First-principles data

[DFT (r2SCAN)] monoclinic Eu3Ga2P4 (C2/c, monoclinic): magnetisation μ0M = 1.16 T, spin polarization at the Fermi level = 100 %
[DFT (r2SCAN)] FeB4 (Pnnm): magnetisation μ0M = 0.058 T, spin polarization at the Fermi level = 58 %
[r²SCAN+rVV10] UI2Br2 (C2/c): magnetisation μ0M = 0.12 T
[DFT (r2SCAN)] tetragonal Ni3Pt (I4/mmm, tetragonal): magnetisation μ0M = 0.68 T, spin polarization at the Fermi level = -80 % [observed: Ni0.75Pt0.25 (alloy): saturation moment per atom = 0.44 μB]
[DFT (r2SCAN)] cubic Sr2GaTiO6 (Fm-3m, cubic): magnetisation μ0M = 0.097 T, spin polarization at the Fermi level = -87 %
[r²SCAN+U] SrLaNiO4 (Cmcm): magnetisation μ0M = 0.13 T, spin polarization at the Fermi level = 100 %
[r²SCAN+rVV10] cubic GaV4Te8 (F-43m, cubic): magnetisation μ0M = 0.24 T, spin polarization at the Fermi level = 66 %
[DFT (r2SCAN)] tetragonal Sc2ZrGa (P4/mmm, tetragonal): magnetisation μ0M = 0.30 T, spin polarization at the Fermi level = 6 %
[DFT (r2SCAN)] hexagonal diyttrium carbide (Y2C) (P63/mmc, hexagonal): magnetisation μ0M = 0.056 T, spin polarization at the Fermi level = 9 %
[DFT (r2SCAN)] tetragonal Cs2EuP4O12 (I-4, tetragonal): magnetisation μ0M = 0.25 T
[DFT (r2SCAN)] Mg2Co3MnS8 (R-3m): magnetisation μ0M = 0.19 T, spin polarization at the Fermi level = 69 %
[DFT (r2SCAN)] SrFeAl3 (Pm-3m): magnetisation μ0M = 0.11 T, spin polarization at the Fermi level = 52 %
[DFT (r2SCAN)] tetragonal TiV5W4 (P4/mmm, tetragonal): magnetisation μ0M = 0.18 T, spin polarization at the Fermi level = -20 %
[DFT (r2SCAN)] HfTaV4 (F-43m): magnetisation μ0M = 0.24 T, spin polarization at the Fermi level = -56 %
[r²SCAN+rVV10] monoclinic C12H14CuN4O4 (P21, monoclinic): magnetisation μ0M = 0.035 T
[DFT (r2SCAN)] rhombohedral CeYS2 (R-3m, rhombohedral): magnetisation μ0M = 0.16 T, spin polarization at the Fermi level = 22 %
[r²SCAN+U] monoclinic MgVSiO5 (Cc, monoclinic): magnetisation μ0M = 0.14 T
[DFT (r2SCAN)] hexagonal MnNi6Zn (P-6m2, hexagonal): magnetisation μ0M = 0.93 T, spin polarization at the Fermi level = -42 %
[r²SCAN+U] triclinic TlBe2PuF8 (P-1, triclinic): magnetisation μ0M = 0.33 T
[DFT (r2SCAN)] Ba2Cu2SbO6 (C2/m): magnetisation μ0M = 0.072 T, spin polarization at the Fermi level = -100 %
[DFT (r2SCAN)] orthorhombic CoRhIr (Imm2, orthorhombic): magnetisation μ0M = 0.60 T, spin polarization at the Fermi level = -7 %
[r²SCAN+rVV10] rhombohedral Eu2SeAt2 (R-3m, rhombohedral): magnetisation μ0M = 0.86 T
[DFT (r2SCAN)] Ni9ZnSi2 (P4/mmm): magnetisation μ0M = 0.21 T, spin polarization at the Fermi level = -67 %
[DFT (r2SCAN)] hexagonal Sc2MnZn3 (P63/mmc, hexagonal): magnetisation μ0M = 0.33 T, spin polarization at the Fermi level = -20 %
[r²SCAN+U] monoclinic MnPtPuO6 (C2/c, monoclinic): magnetisation μ0M = 0.77 T
[r²SCAN+U] orthorhombic Cu9Ta16O48 (Fmmm, orthorhombic): magnetisation μ0M = 0.095 T, spin polarization at the Fermi level = -100 %
[DFT (r2SCAN)] cubic TiFe4Au (F-43m, cubic): magnetisation μ0M = 1.28 T, spin polarization at the Fermi level = -44 %
[DFT (r2SCAN)] UNH (R-3m): magnetisation μ0M = 0.59 T, spin polarization at the Fermi level = 100 %
[DFT (r2SCAN)] cubic TiCoPtIn (F-43m, cubic): magnetisation μ0M = 0.37 T, spin polarization at the Fermi level = 72 %
[DFT (r2SCAN)] orthorhombic Mg14CoNi (Amm2, orthorhombic): magnetisation μ0M = 0.056 T, spin polarization at the Fermi level = 1 %
[DFT (r2SCAN)] tetragonal MgRh8 (I4/mmm, tetragonal): magnetisation μ0M = 0.30 T, spin polarization at the Fermi level = -9 %
[DFT (r2SCAN)] TiMn2Co5 (I4/mmm): magnetisation μ0M = 1.68 T, spin polarization at the Fermi level = -5 %